barium metaniobate (BaNb2O6) (Pmma, orthorhombic) was studied in DFT (r2SCAN), where its unit cell volume equals 254.0 Å³ and its number of formula units Z equals 2.

Within GFN1-xTB (tight binding), Ge3Si2C (P3m1, trigonal) is found to have a volume of the conventional unit cell (6 atoms) of 119.5 Å³ and a volume per atom of 19.91 Å³.

CaCd2As2 (P-3m1, trigonal) was studied in DFT-PBE, where its cell volume V (5 atoms) equals 123.8 Å³ and its volume per atom equals 24.75 Å³.

AlB2-type HfB2 (P6/mmm) was studied in PET-OMATPES (a learned potential that was trained on r2SCAN), at its own relaxed structure and not DFT's, where its unit cell volume (Z = 1) equals 29.58 Å³.

SrAgOF (P4/nmm, tetragonal) was studied in SevenNet-0 (machine-learned potential), where its cell volume equals 129.5 Å³, its number of formula units Z equals 2 and its volume per atom equals 16.18 Å³.

LiMn2S4 (Fd-3m, cubic) was studied in DFT (LDA), where its volume of the conventional unit cell equals 879.3 Å³ and its number of formula units Z equals 8.

SrMgCu2Si2 (C2/m, monoclinic) was studied in DFT-PBEsol, where its volume of the unit cell (Z = 2) equals 214.0 Å³.

YPd7Ge2 (I4/mmm) was studied in DFT (r2SCAN), where its unit-cell volume (20 atoms) equals 334.4 Å³ and its volume per atom equals 16.72 Å³.

chalcopyrite copper aluminum diselenide was studied in DFT-PBEsol, where its conventional cell volume equals 340.5 Å³ and its number of formula units Z equals 4.

Gd2CuTiO6 (P21/m, monoclinic) was studied in r2SCAN+U, where its volume of the conventional unit cell equals 233.8 Å³, its number of atoms in the cell equals 20 and its volume per atom equals 11.69 Å³.

antiferroelectric potassium cyanide was studied in vdW-DF3-opt2, where its volume of the unit cell equals 131.2 Å³ and its number of atoms in the cell equals 6.

Hf3ZrO8 (P-1, triclinic) was studied in DFT (r2SCAN), where its volume of the conventional unit cell equals 278.4 Å³ and its number of formula units Z equals 2.

ZrAgTeSe (R3m, rhombohedral) was studied in DFT-PBEsol, where its volume of the conventional unit cell (hexagonal axes, 12 atoms) equals 273.6 Å³.

UAuSb2 (P4/nmm, tetragonal) was studied in DFT (r2SCAN), where its unit-cell volume (8 atoms) equals 197.8 Å³.

Within HSE06+D3, ordered Mg0.25Cd0.5Zn0.25Te (I-4, tetragonal) is found to have a unit cell volume (16 atoms) of 504.0 Å³.

NiAgSn8 (C222) was studied in DFT (r2SCAN), where its cell volume (20 atoms) equals 485.2 Å³ and its volume per atom equals 24.26 Å³.

Within vdW-DF-cx, C2H6O6 (P21/c, monoclinic) (remark: doubtful: it relaxed to a cell whose proportions differ from the given one's by over 8%) is found to have a unit-cell volume (28 atoms) of 220.4 Å³.

Within DFT (r2SCAN), NaAu4Zn4 (P4/mbm) is found to have a unit cell volume of 335.9 Å³, a number of formula units Z of 2 and a volume per atom of 18.66 Å³.

GeSi2 (P-3m1, trigonal) was studied in DFT (r2SCAN), where its unit cell volume equals 125.3 Å³ and its number of atoms in the cell equals 6.

Within DFT (r2SCAN), LaSc3Al4O12 (Im-3m) is found to have a cell volume V of 390.7 Å³, a number of formula units Z of 2 and a volume per atom of 9.768 Å³.

CoGa2O5 (C2/m, monoclinic) was studied in r2SCAN+U, where its unit cell volume (32 atoms) equals 319.0 Å³ and its volume per atom equals 9.970 Å³.

Within DFT (r2SCAN), Cs2LiLuI6 (I4/mmm, tetragonal) is found to have a unit cell volume of 846.9 Å³ and a number of formula units Z of 2.

ScAuO2 (P63/mmc, hexagonal) was studied in PET-OMat-S (machine-learned potential), where its volume of the conventional unit cell equals 113.6 Å³ and its number of atoms in the cell equals 8.

Ni3Cu4 (R3m, rhombohedral) was studied in EAM (force field), where its volume of the unit cell (hexagonal axes, 21 atoms) equals 239.7 Å³.

Within r2SCAN+D3(BJ), InAlO3 (C2/m) is found to have a volume of the conventional unit cell (20 atoms) of 228.8 Å³.

Li2(OH)I (Pnma) was studied in DFT (r2SCAN), where its conventional cell volume equals 382.8 Å³, its number of formula units Z equals 4 and its volume per atom equals 19.14 Å³.

Ga2BP3 (Imm2, orthorhombic) was studied in hybrid DFT (HSE06), where its unit-cell volume equals 204.2 Å³, its number of formula units Z equals 2 and its volume per atom equals 17.01 Å³.

Within DFT (r2SCAN), SrY2Zr6N9 (P-3m1, trigonal) is found to have a volume of the unit cell of 234.9 Å³ and a number of formula units Z of 1.

Mn4NiC2As (P-6m2, hexagonal) was studied in HISS (remark: doubtful), where its unit cell volume (Z = 1) equals 105.7 Å³.

Within r2SCAN+rVV10, Al2BN3 (Amm2) is found to have a unit cell volume of 263.8 Å³, a number of atoms in the cell of 24 and a volume per atom of 10.99 Å³.

Within PBE0, potassium hexafluorobismuthate (KBiF6) (I4/m, tetragonal) is found to have a cell volume (16 atoms) of 404.2 Å³.

Within DFT-PBEsol, W6PtRh (P4/mmm, tetragonal) is found to have a cell volume (8 atoms) of 122.4 Å³.